We ran r2SCAN+rVV10 on TlGdS2 (R-3m) and found that its vibrational free energy at 50 K is 25 meV/atom, its vibrational free energy at 100 K is 18 meV/atom, its vibrational free energy at 298 K is -45 meV/atom, its vibrational free energy at 600 K is -202 meV/atom and its vibrational free energy at 1000 K is -469 meV/atom.
We ran a learned potential on amorphous Ge36Si8Se56 and found that its density ρ is 4.290 g/cm³, its atomic density (N) is 35.580 atoms/nm³ and its ⟨CN⟩ is 2.885.
When electrons in rhombohedral KNbO3 is calculated with r2SCAN with spin–orbit coupling, the largest ratio of power factor to scattering time at room temperature with a thermopower of at least 100 μV/K in magnitude is 20 ×10¹⁰ W/(m K² s).
When monoclinic BiS2 (C2/m, #12) is calculated with r2SCAN shifted to the HSE06 gap with spin–orbit coupling, the RI (λ = 589 nm, ⊥ ab plane) is 3.34, the refractive index along the a axis at 589 nm is 3.65 and the RI at 589 nm (along b) is 3.79.
When cubic Sr2FeGeO6 (Fm-3m, #225) is calculated with r2SCAN+U, the plasma frequency ωp is 1.94 eV, the Fermi-surface rms average of vF is 2.04 ×10⁵ m/s, the product of resistivity and mean free path is 31.6 ×10⁻¹⁶ Ω m² and the degree of spin polarization of the current is 82 %.
We ran DFT (r2SCAN) on cubic HfAuIn (F-43m, #216) (remark: without LO-TO splitting) and found that its ω_max(Γ) is 162 cm-1.
We ran r2SCAN+rVV10 on a film of V(110) on Ta2O5(110) and found that its interfacial distance is 1.09 Å.
We ran DFT (r2SCAN) on ZnSnGePAs (P1) (-1% biaxial strain in the (001) plane) and found that its mean atomic volume is 22 Å³ per atom.